DFT results

Compound & Symmetry & System & Theory & Result \\
\hline
Ga3InPSb2As & Pmm2 & -3% uniaxial strain along [001] & SevenNet-l3i5 (machine-learned potential) & lowest optical phonon at the zone centre (negative if imaginary) 56.31 cm⁻¹ \\
hafnium tin oxide Hf3SnO8 & P-43m & - & DFT-LDA & lowest optical phonon at the zone centre (negative if imaginary) 119.6 cm⁻¹ \\
LaTiPt2Zn intermetallic & I-4m2 & - & r²SCAN & lowest optical phonon at the zone centre (negative if imaginary) 78.00 cm⁻¹ \\
ZnSiAsSb & Cc & - & r²SCAN & lowest optical phonon at the zone centre (negative if imaginary) 69.16 cm⁻¹ \\
Ag2Cu7Al3 intermetallic & Imm2 & - & GGA-PBEsol & lowest optical phonon at the zone centre (negative if imaginary) 75.52 cm⁻¹ \\
MgPb4S4Se & R-3m & - & r²SCAN & lowest optical phonon at the zone centre (negative if imaginary) 31.87 cm⁻¹ \\
strontium zincate (SrZnO2) & R-3m & +1% biaxial strain in the (10-10) plane & GGA-PBEsol & lowest optical phonon at the zone centre (negative if imaginary) 116.4 cm⁻¹; mean electronic relative permittivity 3.439; long-wavelength refractive index (mean over directions) 1.855 \\
lithium niobite (LiNbO2) & P6_3/mmc & -1% uniaxial strain along [11-20] & r²SCAN & lowest optical phonon at the zone centre (negative if imaginary) 71.06 cm⁻¹; mean electronic relative permittivity 8.219; long-wavelength refractive index (mean over directions) 2.867 \\
Ga3VO7 & R3m & - & GFN1-xTB (tight binding) & lowest optical phonon at the zone centre (negative if imaginary) 67.86 cm⁻¹ \\
GeSi4C & Imm2 & on the lattice of SnSi4C & r²SCAN & lowest optical phonon at the zone centre (negative if imaginary) 129.8 cm⁻¹ \\
Nb3Au intermetallic & Pm-3n & +1.5% biaxial strain in the (111) plane & HISS & lowest optical phonon at the zone centre (negative if imaginary) 73.14 cm⁻¹ \\
rubidium vanadium manganese fluoride Rb2VMnF6 & Fm-3m & - & r²SCAN & lowest optical phonon at the zone centre (negative if imaginary) 96.49 cm⁻¹ \\
YFI2 & P63/mmc & - & DFT-LDA & lowest optical phonon at the zone centre (negative if imaginary) 16.98 cm⁻¹ \\
wurtzite zinc monoxide & P6_3mc & -3% biaxial strain in the (10-10) plane, other dimensions held & PET-OMAD-S (machine-learned potential) & lowest optical phonon at the zone centre (negative if imaginary) 69.51 cm⁻¹ \\
calcium strontium silicide CaSrSi & F-43m & - & PET-MAD-S 1.6+D3(BJ) (machine-learned potential) & lowest optical phonon at the zone centre (negative if imaginary) 159.2 cm⁻¹; mean lattice thermal conductivity at 300 K 6.462 W/(m K); mean lattice thermal conductivity at 300 K with a single isotope of each element 6.514 W/(m K) \\
ZrPbAg2S2Se2 & C2 & - & PET-MAD-S 1.6 (machine-learned potential) & lowest optical phonon at the zone centre (negative if imaginary) 25.40 cm⁻¹ \\